{"compound": "BiInS2", "space_group": "C2/m, monoclinic", "method": "HSE06", "volume of the unit cell [Å³]": 412.2, "number of formula units Z": 4, "volume per atom [Å³]": 25.76}
{"compound": "gadolinium tritelluride", "space_group": "Cmcm, orthorhombic", "method": "r2SCAN+rVV10", "unit cell volume [Å³]": 484.8, "number of formula units Z": 4, "volume per atom [Å³]": 30.30}
{"compound": "CoMnS2", "space_group": "P-4m2, tetragonal", "method": "r2SCAN+rVV10", "volume of the conventional unit cell (Z = 1) [Å³]": 63.95}
{"compound": "InZn2AgSe4", "space_group": "I-42m, tetragonal", "method": "PBE", "unit-cell volume [Å³]": 417.2, "number of atoms in the cell": 16}
{"compound": "Zn2Cd2CaTe5", "space_group": "R3m, rhombohedral", "method": "PBEsol", "conventional cell volume (hexagonal axes, Z = 3) [Å³]": 990.9}
{"compound": "ordered Pd2Ge0.5Si0.5", "space_group": "P4mm, tetragonal", "method": "HSE06", "unit cell volume (6 atoms) [Å³]": 89.55}
{"compound": "PdTa3", "space_group": "Pm-3n, cubic", "method": "EAM (force field)", "unit cell volume [Å³]": 146.7, "number of atoms in the cell": 8}
{"compound": "CdMoN2", "space_group": "P63mc", "method": "PBEsol", "unit-cell volume (Z = 2) [Å³]": 93.92}
{"compound": "Zn5Ag", "space_group": "F-43m, cubic", "method": "SOGGA", "unit cell volume [Å³]": 344.3, "number of formula units Z": 4}
{"compound": "GaN", "space_group": "P63/mmc", "method": "WC", "unit-cell volume [Å³]": 39.55, "number of formula units Z": 2, "volume per atom [Å³]": 9.887}
{"compound": "WAgCs2Cl6", "space_group": "Fm-3m, cubic", "method": "r2SCAN+rVV10", "volume of the conventional unit cell (Z = 4) [Å³]": 1090}
{"compound": "CH8N10", "space_group": "P-1, triclinic", "method": "r2SCAN+rVV10", "unit-cell volume (Z = 2) [Å³]": 340.5}
{"compound": "strontium thiogallate", "space_group": "Fddd, orthorhombic", "method": "RPBE", "unit cell volume (224 atoms) [Å³]": 5725}
{"compound": "Ca5TeSe4", "space_group": "Immm, orthorhombic", "method": "PET-MAD-S 1.6 (machine-learned potential)", "unit cell volume [Å³]": 549.4, "number of formula units Z": 2}
{"compound": "Zn3Na4S5", "space_group": "Pnma, orthorhombic", "method": "r2SCAN", "cell volume V (Z = 4) [Å³]": 946.6}
{"compound": "CdAsP", "space_group": "Pna21, orthorhombic", "method": "r2SCAN", "unit cell volume [Å³]": 303.5, "number of formula units Z": 4, "volume per atom [Å³]": 25.29}